First-principles data

Within r2SCAN+U, CoCuLaBaO5 (P4mm) is found to have a nearest-neighbour bond length d(Co–O) of 1.77 angstrom, a nearest-neighbour bond length d(Cu–O) of 1.98 angstrom, a nearest-neighbour bond length d(La–O) of 2.49 angstrom and a nearest-neighbour bond length d(Ba–O) of 2.80 angstrom.

ZnGeSe2 (P3m1) was studied in r2SCAN + spin-orbit coupling, where its number density of carriers of each sign without doping at 600 K equals 3.4e+14 cm^-3 and its number density of carriers of each sign without doping at 900 K equals 4.4e+16 cm^-3.

Within DFT (r2SCAN), Sr2GaAl2 intermetallic (C2/m) is found to have a 4s orbital population per Ga atom (occupied states) of 1.2, a centroid of the occupied Ga 4s PDOS (EF = 0) of -6.47 eV, a 4p orbital population per Ga atom (occupied states) of 2.8, a centroid of the occupied Ga 4p PDOS (EF = 0) of -1.92 eV, a 3p orbital population per Al atom (occupied states) of 2.6 and a centroid of the occupied Al 3p PDOS (EF = 0) of -1.67 eV.

ZrV14W (Cmmm) was studied in DFT (r2SCAN), where its calculated Eg equals 0.00 eV.

M'-TaGdO4 (for T = 300 K) was studied in DFT (r2SCAN), where its lattice thermal conductivity equals 7.0 W/(m K), its monoisotopic lattice thermal conductivity equals 7.1 W/(m K), its lattice thermal conductivity at a grain size of 100 nm equals 4.7 W/(m K), its phonon thermal diffusivity Dph equals 2.8 mm²/s, its isochoric heat capacity per unit volume equals 2.52 MJ/(m³ K) and its anharmonic phonon linewidth as a percentage of phonon frequency (weighted by heat capacity) equals 1.8.

the fcc Au (100)/cubic SrSe (100) interface, coincidence cell 2 was studied in r2SCAN+rVV10, where its shortest distance across the interface equals 2.76 angstrom and its interface dipole potential step ΔV equals 1.83 eV.

amorphous Ta5Si2N3 was studied in DFT (r2SCAN) (remark: a learned potential made the glass), where its specific mass equals 12.0 g cm⁻³.

Fe2IrZn (Cmmm) (spins up-up-down) was studied in DFT (PBEsol), where its net spin moment equals 0.40 Bohr magnetons per atom.

wurtzite MgSe (+2.4% equibiaxial strain in (10-10), other strain components zero) was studied in DFT-LDA, where its energy relative to the unstrained structure equals 9.982 meV per atom and its avg. in-plane stress (+ = tension) equals 2.469 GPa.

Ca2C (calcium carbide) (Fm-3m) was studied in PET-OMat-S (machine-learned potential), where its wavenumber of the lowest-lying optical phonon at the Brillouin zone centre (negative if imaginary) equals 227.5 cm^-1.

Within r2SCAN+U, GaVO3 (gallium vanadium oxide) (Cmcm) (remark: without LO-TO splitting) is found to have a highest Γ-point phonon frequency of 745 cm^-1.

Within r2SCAN+rVV10, Mg2Al2S5 (magnesium aluminum sulfide) (P-3m1) (for T = 300 K) is found to have a grain-interior phonon thermal conductivity parallel to a at 100 nm grain size of 10 W/(m K), a κL along b in a single 100 nm grain of 10 W/(m K) and an intragranular κ_lat along the c axis (grain size 100 nm) of 0.72 W/(m K).

Within MACE-MPA-0 (machine-learned potential), V4FeS4 (I4/m) is found to have a heat of formation of -0.78 eV atom⁻¹.

Within DFT (r2SCAN), LaHfPd4Al2 intermetallic (P-6m2) is found to have a reflection dip wavelength λ_dip of 540 nm and a reflectance R(λ_dip) of 32 %.

Within DFT (r2SCAN), HfLi2TeO6 (R3) is found to have an elastic stiffness C15 of -13.5 GPa.

HfTiZn4 intermetallic (Pmmm) was studied in DFT (r2SCAN), where its modulus of the Ti atomic spin moment with SO coupling equals 0.64 μ_B.

Within DFT (r2SCAN), Sc2ZrSnC (scandium zirconium tin carbide) (P4/mmm) is found to have a real part ε1 of the complex permittivity for 633 nm light of 5.1 and an imaginary part of the dielectric function at 633 nm of 17.

Within DFT (r2SCAN), Ho6Cu16Al7 (Fm-3m) is found to have a mean Bader charge on holmium atoms of 1.42 e, a mean Bader charge on copper atoms of -0.98 e and a mean Bader charge on aluminum atoms of 1.06 e.

Within DFT (r2SCAN), ZrNi4Ge2 (zirconium nickel germanide) (P4_2/mnm) is found to have a heat of formation of -0.47 eV atom⁻¹.

Within HISS, the (110) facet of MoCu4 intermetallic (I4/mmm) (film 7.2 angstroms in thickness) is found to have a calculated Eg of 0.00 eV.

Within r2SCAN+rVV10, NaGaSn2Cl6 (R3) is found to have a conduction-band density-of-states effective mass of 4.6 mₑ, an effective conduction band density of states (300 K) of 2.5e+20 cm^-3, an energy separation between the two lowest conduction bands of 0.25 eV, an effective hole mass of 2.2 mₑ, a hole DOS effective mass of 3.1 mₑ and a Nv at 300 K of 1.4e+20 cm^-3.

A V(Se) center in Bi2Se3O10 (C2/c) (site (0.13, 0.43, 0.47), multiplicity 8, Wyckoff letter f) was studied in hybrid DFT (HSE06) (remark: further charges may be stable), where its trap level Et − Ev (+2/+1) equals 0.06 eV and its trap depth Ec − Et (+2/+1) equals 4.93 eV.

ZnUF6 (zinc uranium fluoride) (C2/m) was studied in r2SCAN+U, where its electric field gradient Vzz at Zn equals 0.133 ×10²¹ V/m², its η of the EFG at Zn equals 0.07, its Zn quadrupolar coupling magnitude equals 0.393 MHz and its frequency of the uppermost Zn NQR line equals 0.118 MHz.

A Mg(La) center in La3YO6 (lanthanum yttrium oxide) (Ia-3) (in the growth limit that most favours this defect) was studied in r2SCAN with HSE06 band edges, where its formation energy with the Fermi level at midgap equals 1.65 eV.